First-principles data

ZrSc$_2$N$_2$ (#166)
functional: r2SCAN
bulk resistivity times mean free path along the axis where the product is largest: 110 ×10⁻¹⁶ Ω m²

Zn$_2$HgS$_3$ (#43), holes
functional: HSE06 + spin-orbit coupling
Seebeck coefficient S at T = 600 K and doping concentration 1e+18 cm⁻³: 665 μV/K
Seebeck coefficient S at T = 600 K and doping concentration 1e+19 cm⁻³: 468 μV/K
Seebeck coefficient S at T = 600 K and doping concentration 1e+20 cm⁻³: 275 μV/K
Seebeck coefficient S at T = 600 K and doping concentration 1e+21 cm⁻³: 110 μV/K

MoCs$_2$O$_2$S$_2$ (#14)
functional: r2SCAN+rVV10 and r2SCAN
ν of the strongest IR band: 863 cm⁻¹
integrated intensity of the strongest infrared absorption band: 578 km/mol
summed IR intensity ΣI_IR: 2003 km/mol
highest polar LO phonon frequency: 909 cm⁻¹

Zn$_3$BeSe$_4$ (#6)
functional: r2SCAN
lowest optical-branch frequency at the BZ center (negative for an imaginary mode): 58.17 cm⁻¹
orientationally averaged electronic relative permittivity ε$_r$,∞: 6.108
direction-averaged n(0): 2.471

La3WN5 (I4/mcm)
functional: HSE06
optical permittivity ε$_{opt}$: 7.70
n: 2.78
birefringence: 0.080
sub-gap reflectivity R: 0.221
α$_{el}$: 23.5 Å³ per formula unit

Au$_2$ZnF$_8$ (#12)
functional: r2SCAN+rVV10
energy cost of exfoliation per unit area (ΔE$_{exf}$): 24.8 meV/Å²
E$_{exfoliation}$: 65 meV per atom
monolayer E$_{vac}$ − E$_{VBM}$: 8.47 eV
monolayer electron affinity χ: 6.13 eV

Sn$_2$Pd$_6$Si (#189), (10$\bar{1}$0) facet, 12.0 Å thin film
functional: PBEsol
vacuum work function: 4.68 eV

MnK$_2$I$_5$ (#107), (1 0 0) facet, 12.5 Å thin film
functional: PBEsol+DMFT
largest persistent d-electron local moment in the paramagnet: 4.395 μ_B
largest instantaneous d-electron local moment: 4.467 μ_B

platinum digermanide (#58), (0 1 1) facet
functional: r2SCAN
vacuum work function: 4.71 eV

BeCu$_2$SiS$_4$ (#121), for T = 600 K
functional: r2SCAN
κ$_{ph}$: 4.4 W/(m K)
κ$_{lat}$ without phonon-isotope scattering: 4.4 W/(m K)
lattice contribution to the thermal conductivity with 100 nm grains: 2.8 W/(m K)
lattice contribution to the thermal diffusivity: 1.9 mm²/s
C$_V$ per unit volume: 2.38 MJ/(m³ K)
specific-heat-weighted anharmonic phonon linewidth in percent of frequency: 4.7

Al$_3$Ag$_5$ (#42)
functional: r2SCAN
Ag–Al nearest-neighbor distance: 2.72 Å
closest Ag–Ag contact distance: 2.78 Å

CsYHgSe3 (Cmcm)
functional: r2SCAN+rVV10
electron effective mass along the c axis: 0.24 m_0
effective electron mass in the a direction: 0.25 m_0
effective mass of electrons along the crystallographic b axis: 0.49 m_0